{"compound": "SnMgP₂(001) surface", "space_group": "I-42d, tetragonal", "system": "terminated by a half layer of P, with MgSn beneath", "method": "r²SCAN", "E − E_VBM of occupied surface states [eV]": 0.62, "bulk CBM minus lowest unoccupied surface-state energy [eV]": 0.62, "scalar surface stress ½ Tr f (positive if tensile) [N/m]": 1.0}
{"compound": "Sr2MnSb2", "space_group": "Pnma", "system": "(100) surface, ending in half a plane of Sb over 2 Sb and Mn", "method": "r2SCAN+rVV10", "E − E_VBM of occupied surface states [eV]": 0.43, "bulk CBM minus lowest unoccupied surface-state energy [eV]": 0.18, "scalar surface stress ½ Tr f (positive if tensile) [N/m]": -0.1}
{"compound": "AlLa₃O₆(130) surface", "space_group": "Cmc2₁, orthorhombic", "system": "O-terminated, with La beneath", "method": "r²SCAN", "E − E_VBM of occupied surface states [eV]": 0.46, "bulk CBM minus lowest unoccupied surface-state energy [eV]": 0.82, "scalar surface stress ½ Tr f (positive if tensile) [N/m]": 0.3}
{"compound": "Ba3Nb2O2(PO4)4", "space_group": "P-1", "system": "(010) surface, ending in half a plane of BaO2 over O", "method": "r²SCAN", "E − E_VBM of occupied surface states [eV]": 0.20, "scalar surface stress ½ Tr f (positive if tensile) [N/m]": -0.1}